{"formula": "monoclinic NiP2O6", "sg": "C2/c", "xc": "r2SCAN+U", "rms displacement at 298 K (Ni, a) [Å]": 0.074, "rms displacement at 298 K (Ni, b) [Å]": 0.071, "rms displacement at 298 K (Ni, c) [Å]": 0.073, "rms displacement at 298 K (P, a) [Å]": 0.071, "rms displacement at 298 K (P, b) [Å]": 0.068, "rms displacement at 298 K (P, c) [Å]": 0.074}
{"formula": "Mn2Os(CN)6", "sg": "P-31m", "xc": "r2SCAN", "rms displacement at 298 K (Mn, c) [Å]": 0.099, "rms displacement at 298 K (Mn, perpendicular to c) [Å]": 0.096, "rms displacement at 298 K (Os, c) [Å]": 0.069, "rms displacement at 298 K (Os, perpendicular to c) [Å]": 0.083, "rms displacement at 298 K (C, c) [Å]": 0.091, "rms displacement at 298 K (C, perpendicular to c) [Å]": 0.100}
{"formula": "monoclinic CoLi2Cl4", "sg": "P2/m", "xc": "r2SCAN+U", "rms displacement at 298 K (Cl, a) [Å]": 0.120, "rms displacement at 298 K (Cl, b) [Å]": 0.115, "rms displacement at 298 K (Cl, c) [Å]": 0.119}
{"formula": "trigonal MnLi2O2", "sg": "P-3m1", "xc": "r2SCAN+U", "rms displacement at 298 K (Li, c) [Å]": 0.093, "rms displacement at 298 K (Li, perpendicular to c) [Å]": 0.097, "rms displacement at 298 K (Mn, c) [Å]": 0.082, "rms displacement at 298 K (Mn, perpendicular to c) [Å]": 0.080, "rms displacement at 298 K (O, c) [Å]": 0.078, "rms displacement at 298 K (O, perpendicular to c) [Å]": 0.078}
{"formula": "orthorhombic Ba4Mn3O10B", "sg": "Amm2", "xc": "r2SCAN+U", "rms displacement at 298 K (B, a) [Å]": 0.077, "rms displacement at 298 K (B, b) [Å]": 0.146, "rms displacement at 298 K (B, c) [Å]": 0.073, "rms displacement at 298 K (O, a) [Å]": 0.091, "rms displacement at 298 K (O, b) [Å]": 0.129, "rms displacement at 298 K (O, c) [Å]": 0.110}
{"formula": "monoclinic ZrSrSi2O7", "sg": "P2_1/c", "xc": "r2SCAN", "rms displacement at 298 K (Si, a) [Å]": 0.066, "rms displacement at 298 K (Si, b) [Å]": 0.072, "rms displacement at 298 K (Si, c) [Å]": 0.066, "rms displacement at 298 K (O, a) [Å]": 0.094, "rms displacement at 298 K (O, b) [Å]": 0.093, "rms displacement at 298 K (O, c) [Å]": 0.089}
{"formula": "hexagonal SnAgLa3Se7", "sg": "P6_3", "xc": "r2SCAN+rVV10", "rms displacement at 298 K (Se, c) [Å]": 0.101, "rms displacement at 298 K (Se, perpendicular to c) [Å]": 0.098}
{"formula": "tetragonal GaCu2BS4", "sg": "I-4", "xc": "r2SCAN", "rms displacement at 298 K (S, c) [Å]": 0.080, "rms displacement at 298 K (S, perpendicular to c) [Å]": 0.077}
{"formula": "monoclinic Al2GaScO6", "sg": "C2/c", "xc": "r2SCAN", "rms displacement at 298 K (Al, a) [Å]": 0.061, "rms displacement at 298 K (Al, b) [Å]": 0.065, "rms displacement at 298 K (Al, c) [Å]": 0.059, "rms displacement at 298 K (O, a) [Å]": 0.073, "rms displacement at 298 K (O, b) [Å]": 0.073, "rms displacement at 298 K (O, c) [Å]": 0.067}
{"formula": "AgCoInF6", "sg": "P-31c", "xc": "r2SCAN+U", "rms displacement at 298 K (F, c) [Å]": 0.167, "rms displacement at 298 K (F, perpendicular to c) [Å]": 0.140}
{"formula": "monoclinic Pt3Ca2O8", "sg": "C2/m", "xc": "r2SCAN", "rms displacement at 298 K (Ca, a) [Å]": 0.081, "rms displacement at 298 K (Ca, b) [Å]": 0.078, "rms displacement at 298 K (Ca, c) [Å]": 0.082, "rms displacement at 298 K (Pt, a) [Å]": 0.070, "rms displacement at 298 K (Pt, b) [Å]": 0.056, "rms displacement at 298 K (Pt, c) [Å]": 0.058}
{"formula": "Tl3AsS4 fangite", "xc": "r2SCAN+rVV10", "rms displacement at 298 K (S, a) [Å]": 0.147, "rms displacement at 298 K (S, b) [Å]": 0.171, "rms displacement at 298 K (S, c) [Å]": 0.157}
{"formula": "CaPtF6", "sg": "R-3", "xc": "r2SCAN", "rms displacement at 298 K (Ca, c) [Å]": 0.113, "rms displacement at 298 K (Ca, perpendicular to c) [Å]": 0.140, "rms displacement at 298 K (Pt, c) [Å]": 0.098, "rms displacement at 298 K (Pt, perpendicular to c) [Å]": 0.124, "rms displacement at 298 K (F, c) [Å]": 0.157, "rms displacement at 298 K (F, perpendicular to c) [Å]": 0.164}
{"formula": "tetragonal Al2Zn5S8", "sg": "I-4m2", "xc": "r2SCAN", "rms displacement at 298 K (Zn, c) [Å]": 0.105, "rms displacement at 298 K (Zn, perpendicular to c) [Å]": 0.104, "rms displacement at 298 K (Al, c) [Å]": 0.089, "rms displacement at 298 K (Al, perpendicular to c) [Å]": 0.094, "rms displacement at 298 K (S, c) [Å]": 0.093, "rms displacement at 298 K (S, perpendicular to c) [Å]": 0.094}
{"formula": "orthorhombic ScB2C2", "sg": "Pbam", "xc": "r2SCAN", "rms displacement at 298 K (Sc, a) [Å]": 0.061, "rms displacement at 298 K (Sc, b) [Å]": 0.059, "rms displacement at 298 K (Sc, c) [Å]": 0.060, "rms displacement at 298 K (B, a) [Å]": 0.052, "rms displacement at 298 K (B, b) [Å]": 0.052, "rms displacement at 298 K (B, c) [Å]": 0.073}
{"formula": "tetragonal ZnZr2", "sg": "I4/mmm", "xc": "r2SCAN", "rms displacement at 298 K (Zr, c) [Å]": 0.091, "rms displacement at 298 K (Zr, perpendicular to c) [Å]": 0.087, "rms displacement at 298 K (Zn, c) [Å]": 0.107, "rms displacement at 298 K (Zn, perpendicular to c) [Å]": 0.117}
{"formula": "tetragonal SnNi2Ti2Sb", "sg": "I-42d", "xc": "r2SCAN", "rms displacement at 298 K (Sb, c) [Å]": 0.067, "rms displacement at 298 K (Sb, perpendicular to c) [Å]": 0.067}
{"formula": "AgFe(SeO4)2", "sg": "C2/m", "xc": "r2SCAN+U", "rms displacement at 298 K (Ag, a) [Å]": 0.153, "rms displacement at 298 K (Ag, b) [Å]": 0.208, "rms displacement at 298 K (Ag, c) [Å]": 0.111, "rms displacement at 298 K (Fe, b) [Å]": 0.084, "rms displacement at 298 K (Fe, c) [Å]": 0.101}
{"formula": "monoclinic Sn4Bi2Se7", "sg": "C2/m", "xc": "r2SCAN+rVV10", "rms displacement at 298 K (Se, a) [Å]": 0.114, "rms displacement at 298 K (Se, b) [Å]": 0.148, "rms displacement at 298 K (Se, c) [Å]": 0.117}
{"formula": "monoclinic Cu3AsSe2S2", "sg": "C2", "xc": "r2SCAN", "rms displacement at 298 K (Cu, a) [Å]": 0.124, "rms displacement at 298 K (Cu, b) [Å]": 0.125, "rms displacement at 298 K (Cu, c) [Å]": 0.124, "rms displacement at 298 K (As, a) [Å]": 0.090, "rms displacement at 298 K (As, b) [Å]": 0.090, "rms displacement at 298 K (As, c) [Å]": 0.090}
{"formula": "Li2MnF5", "sg": "C2/c", "xc": "r2SCAN+U", "rms displacement at 298 K (F, a) [Å]": 0.117, "rms displacement at 298 K (F, b) [Å]": 0.105, "rms displacement at 298 K (F, c) [Å]": 0.118}
{"formula": "tetragonal Li2VO9S2", "sg": "I4cm", "xc": "r2SCAN+U", "rms displacement at 298 K (Li, c) [Å]": 0.139, "rms displacement at 298 K (Li, perpendicular to c) [Å]": 0.125, "rms displacement at 298 K (V, c) [Å]": 0.151, "rms displacement at 298 K (V, perpendicular to c) [Å]": 0.073, "rms displacement at 298 K (S, c) [Å]": 0.121, "rms displacement at 298 K (S, perpendicular to c) [Å]": 0.081}
{"formula": "tetragonal Mg2GeS4", "sg": "I-42m", "xc": "r2SCAN", "rms displacement at 298 K (Mg, c) [Å]": 0.140, "rms displacement at 298 K (Mg, perpendicular to c) [Å]": 0.114, "rms displacement at 298 K (Ge, c) [Å]": 0.103, "rms displacement at 298 K (Ge, perpendicular to c) [Å]": 0.107, "rms displacement at 298 K (S, c) [Å]": 0.132, "rms displacement at 298 K (S, perpendicular to c) [Å]": 0.114}
{"formula": "LaHO", "sg": "P4/nmm", "xc": "r2SCAN", "rms displacement at 298 K (La, c) [Å]": 0.069, "rms displacement at 298 K (La, perpendicular to c) [Å]": 0.068, "rms displacement at 298 K (O, c) [Å]": 0.088, "rms displacement at 298 K (O, perpendicular to c) [Å]": 0.084, "rms displacement at 298 K (H, c) [Å]": 0.147, "rms displacement at 298 K (H, perpendicular to c) [Å]": 0.152}
{"formula": "BaMn2O4(O2)2", "sg": "Fddd", "xc": "r2SCAN", "rms displacement at 298 K (Ba, a) [Å]": 0.093, "rms displacement at 298 K (Ba, b) [Å]": 0.102, "rms displacement at 298 K (Ba, c) [Å]": 0.140, "rms displacement at 298 K (Mn, a) [Å]": 0.064, "rms displacement at 298 K (Mn, b) [Å]": 0.098, "rms displacement at 298 K (Mn, c) [Å]": 0.110}
{"formula": "Na2GeS3", "sg": "P21/c", "xc": "r2SCAN", "rms displacement at 298 K (S, a) [Å]": 0.136, "rms displacement at 298 K (S, b) [Å]": 0.130, "rms displacement at 298 K (S, c) [Å]": 0.129}
{"formula": "tetragonal Ga5CuSe8", "sg": "P-42m", "xc": "r2SCAN", "rms displacement at 298 K (Cu, c) [Å]": 0.125, "rms displacement at 298 K (Cu, perpendicular to c) [Å]": 0.135, "rms displacement at 298 K (Ga, c) [Å]": 0.103, "rms displacement at 298 K (Ga, perpendicular to c) [Å]": 0.100, "rms displacement at 298 K (Se, c) [Å]": 0.098, "rms displacement at 298 K (Se, perpendicular to c) [Å]": 0.101}
{"formula": "tetragonal ZnH2Cl2", "sg": "P4_2/mmc", "xc": "r2SCAN+rVV10", "remark": "At 298 K the displacement of H is too large for harmonic theory to hold", "rms displacement at 298 K (Zn, c) [Å]": 0.232, "rms displacement at 298 K (Zn, perpendicular to c) [Å]": 0.145, "rms displacement at 298 K (H, c) [Å]": 0.411, "rms displacement at 298 K (H, perpendicular to c) [Å]": 0.403, "rms displacement at 298 K (Cl, c) [Å]": 0.223, "rms displacement at 298 K (Cl, perpendicular to c) [Å]": 0.161}
{"formula": "orthorhombic PdCoCuO4", "sg": "Imma", "xc": "r2SCAN+U", "rms displacement at 298 K (Pd, a) [Å]": 0.055, "rms displacement at 298 K (Pd, b) [Å]": 0.051, "rms displacement at 298 K (Pd, c) [Å]": 0.053, "rms displacement at 298 K (O, a) [Å]": 0.067, "rms displacement at 298 K (O, b) [Å]": 0.067, "rms displacement at 298 K (O, c) [Å]": 0.067}
{"formula": "monoclinic La2B8O15", "sg": "P2/c", "xc": "r2SCAN", "rms displacement at 298 K (La, a) [Å]": 0.063, "rms displacement at 298 K (La, b) [Å]": 0.071, "rms displacement at 298 K (La, c) [Å]": 0.070, "rms displacement at 298 K (B, a) [Å]": 0.059, "rms displacement at 298 K (B, b) [Å]": 0.057, "rms displacement at 298 K (B, c) [Å]": 0.061}
{"formula": "monoclinic HgCu2GeTeSe3", "sg": "Cm", "xc": "r2SCAN+rVV10", "rms displacement at 298 K (Ge, a) [Å]": 0.103, "rms displacement at 298 K (Ge, b) [Å]": 0.106, "rms displacement at 298 K (Ge, c) [Å]": 0.102, "rms displacement at 298 K (Te, a) [Å]": 0.108, "rms displacement at 298 K (Te, b) [Å]": 0.118, "rms displacement at 298 K (Te, c) [Å]": 0.119}
{"formula": "monoclinic CoZnSi2O6", "sg": "C2/c", "xc": "r2SCAN+U", "rms displacement at 298 K (Si, a) [Å]": 0.065, "rms displacement at 298 K (Si, b) [Å]": 0.071, "rms displacement at 298 K (Si, c) [Å]": 0.062, "rms displacement at 298 K (O, a) [Å]": 0.082, "rms displacement at 298 K (O, b) [Å]": 0.094, "rms displacement at 298 K (O, c) [Å]": 0.080}